First-principles data

## CaLaPd5Ga2 (P4/mmm, No. 123)
DFT-r2SCAN results
calcium electric field gradient (Vzz): -2.34 ×10²¹ V/m²
ηQ(Ca): 0.00
Ca quadrupolar coupling constant CQ (absolute value): 2.30 MHz
highest Ca NQR frequency: 0.494 MHz
lanthanum electric field gradient (Vzz): -3.83 ×10²¹ V/m²
ηQ(La): 0.00

## Ca2TeF2 (P-3m1, No. 164), under biaxial strain of -1% in the (11-20) plane
DD-r2SCANH results
calculated direct band gap: 3.307 eV